DFT (PBEsol) gives fluorite-type SrCl2 (Fm-3m) a volume of the unit cell of 330.9 Å³ and a number of formula units Z of 4.